Simulation summary

## Li14Mn2O9 (space group P-3), biaxially strained by +3% in the (0001) plane, cell otherwise fixed
DFT-PBEsol results
largest on-site spin moment: 3.833 μB
E_strain: 8.954 meV per atom
average in-plane stress (σxx + σyy)/2 (tensile > 0): 4.834 GPa

## FeCo6 (space group C2/m)
DFT-r2SCAN results
single-crystal elastic constant C46: 27.6 GPa